Within r2SCAN, tetragonal Ca2NNiPt (#123) is found to have a magnetic moment of 0.00 μB per formula unit.
cubic Al2OZr6 (#225) was studied in r2SCAN, where its magnetic moment equals 0.00 μB/formula unit.
Within r2SCAN, hexagonal B4ScTi (#191) is found to have a magnetic moment of 0.00 μB per formula unit.
Within HSE06, tetragonal Te4Zr (#124) is found to have a magnetic moment per formula unit of 0.00 μB.